monoclinic Ta$_{2}$O$_{5}$(100)/fcc Pd(111); r2SCAN+rVV10 (remark: this method missed its lab check); film electronic permittivity (out-of-plane): 5.13
Pnma CaZrO3(100) on P42/mnm IrO2(100); r2SCAN+rVV10 (remark: this method missed its lab check); film electronic permittivity (out-of-plane): 4.32